monoclinic Ti2Mo3 (space group C2/m, no. 12) was studied in DFT (PBEsol), where its unit cell volume (Z = 2) equals 154.4 Å³.

Within DFT (LDA), transjordanite (dinickel phosphide) is found to have a unit cell volume (Z = 3) of 94.38 Å³.

trigonal WHf2SiO8 (space group P3m1, no. 156) was studied in DFT (PBEsol), where its unit cell volume equals 305.6 Å³ and its number of atoms in the cell equals 12.

Within MACE-MPA-0 (machine-learned potential), Ba2AlNbO6 (space group Fm-3m) is found to have a unit cell volume (40 atoms) of 522.1 Å³.

orthorhombic TlCuZrSe3 (space group Cmcm, no. 63) was studied in DFT (r2SCAN), where its unit cell volume (24 atoms) equals 579.2 Å³.

orthorhombic Ce (cerium) (space group Cmcm, no. 63) was studied in DFT (r2SCAN), where its unit cell volume equals 101.5 Å³ and its number of atoms in the cell equals 4.

Within DFT (r2SCAN), trigonal Ga3N2As (space group P3m1, no. 156) is found to have a unit cell volume (12 atoms) of 176.0 Å³.

Ti2C (space group Pnma) was studied in DFT (PBEsol), where its unit cell volume (Z = 4) equals 154.4 Å³ and its volume per atom equals 12.87 Å³.

monoclinic LiNbO3 (lithium niobate) (space group C2/m, no. 12) was studied in SevenNet-0 (machine-learned potential), where its unit cell volume equals 252.0 Å³ and its number of formula units Z equals 4.

Within PET-OMAD-S (machine-learned potential), monoclinic La8Pt2Se2TeS3 (space group C2/m, no. 12) is found to have a unit cell volume of 859.8 Å³, a number of formula units Z of 2 and a volume per atom of 26.87 Å³.

monoclinic La5YP2As4 (space group C2/m, no. 12) was studied in PET-OMat-S (machine-learned potential), where its unit cell volume (Z = 2) equals 677.3 Å³.

Within MACE-MPA-0 (machine-learned potential), monoclinic TaNbCN (space group Cm, no. 8) is found to have a unit cell volume of 264.3 Å³, a number of formula units Z of 6 and a volume per atom of 11.01 Å³.

Within DFT (PBEsol), tetragonal Mg2SiGeAs4 (space group I-4, no. 82) is found to have a unit cell volume of 383.1 Å³ and a number of atoms in the cell of 16.

Within rVV10, rhombohedral Sc2Te2S (space group R-3m, no. 166) is found to have a unit cell volume (hexagonal axes, 15 atoms) of 396.5 Å³.

orthorhombic Ta2SiGe (space group Pmmm, no. 47) was studied in DFT (r2SCAN), where its unit cell volume equals 64.69 Å³ and its number of formula units Z equals 1.

orthorhombic YTa3O9 (space group Pnma, no. 62) was studied in MACE-MPA-0+D3(BJ) (machine-learned potential), where its unit cell volume (52 atoms) equals 611.6 Å³.

rhombohedral K8At5Br3 (space group R-3m, no. 166) was studied in r2SCAN+rVV10, where its unit cell volume (hexagonal axes, Z = 3) equals 2012 Å³.

trigonal PtGe (platinum monogermanide) (space group P3m1, no. 156) was studied in BLYP, where its unit cell volume equals 125.9 Å³ and its number of formula units Z equals 3.

trigonal CoSnN2 (space group P3m1, no. 156) was studied in DFT (PBE), where its unit cell volume equals 52.18 Å³ and its number of formula units Z equals 1.

LiCr(CO3)2 (space group R-3) was studied in r2SCANh, where its unit cell volume (hexagonal axes) equals 268.8 Å³ and its number of formula units Z equals 3.

Ga3As2Sb (space group P63mc) was studied in PET-OMat-S (machine-learned potential), where its unit cell volume (12 atoms) equals 310.8 Å³.

Sr2MgAl (space group P4mm) was studied in HISS, where its unit cell volume equals 140.1 Å³, its number of formula units Z equals 1 and its volume per atom equals 35.02 Å³.

Within rigid-ion Morse (force field), tetragonal SrBaZr2O6 (space group P4/mmm, no. 123) is found to have a unit cell volume of 145.8 Å³ and a number of formula units Z of 1.

NaBaH3 (space group Pnma) was studied in DFT (r2SCAN), where its unit cell volume equals 324.4 Å³ and its number of formula units Z equals 4.

Within r2SCAN+rVV10, triclinic K2NiSiSe4 (space group P1, no. 1) is found to have a unit cell volume (Z = 1) of 211.8 Å³ and a volume per atom of 26.47 Å³.

Within PET-OMat-S (machine-learned potential), Cu2HgZrSe2Te2 (space group Fmm2) is found to have a unit cell volume (Z = 4) of 891.8 Å³.

tetragonal Ni6PdAl (space group P4/mmm, no. 123) was studied in DFT (r2SCAN), where its unit cell volume (Z = 1) equals 90.88 Å³ and its volume per atom equals 11.36 Å³.

TlPO4 (space group Cmcm) was studied in DFT (r2SCAN), where its unit cell volume equals 315.1 Å³ and its number of formula units Z equals 4.

Within r2SCAN50, cubic BaLa2O4 (space group Fd-3m, no. 227) is found to have a unit cell volume of 1135 Å³, a number of formula units Z of 8 and a volume per atom of 20.26 Å³.

Within SevenNet-l3i5 (machine-learned potential), CaPbTi2O6 (space group P4/mmm) is found to have a unit cell volume of 121.1 Å³ and a number of formula units Z of 1.

orthorhombic Sc8In2AlGa (space group Imm2, no. 44) was studied in PET-OMat-S (machine-learned potential), where its unit cell volume equals 531.9 Å³ and its number of formula units Z equals 2.

CaAg5 (space group F-43m) was studied in hybrid DFT (HSE06), where its unit cell volume equals 493.2 Å³ and its number of formula units Z equals 4.